First-principles data

MoNi12Zn3 [P4/mmm] | r²SCAN | log-log slope of magnetic moment versus volume: 1.02 | hydrostatic bulk modulus: 206 GPa
GdPd3 [Pm-3m] | r²SCAN | log-log slope of magnetic moment versus volume: 0.03 | hydrostatic bulk modulus: 135 GPa
Sc4HfIn5 [P4/mmm] | r²SCAN | log-log slope of magnetic moment versus volume: 0.59 | hydrostatic bulk modulus: 77.8 GPa
Mn5Al2B2 [Cmce] | r²SCAN | log-log slope of magnetic moment versus volume: 1.41 | hydrostatic bulk modulus: 121 GPa
LaFe4Al8 [I4/mmm] | r²SCAN | log-log slope of magnetic moment versus volume: 1.39 | hydrostatic bulk modulus: 106 GPa
MgMoPt6 [P4/mmm] | r²SCAN | log-log slope of magnetic moment versus volume: 2.28 | hydrostatic bulk modulus: 239 GPa
Hf3Zr3MnBi2 [P-62m] | r²SCAN | log-log slope of magnetic moment versus volume: 1.48 | hydrostatic bulk modulus: 102 GPa
CaNiP2O7 [P-1] | r²SCAN+U | log-log slope of magnetic moment versus volume: -0.02 | hydrostatic bulk modulus: 81.3 GPa